compound; symmetry; functional; cell volume V [Å³]; number of atoms in the cell; volume per atom [Å³]
ScGeNO2; Imma, No. 74; MACE-MPA-0 (machine-learned potential); 205.3; 20; 10.26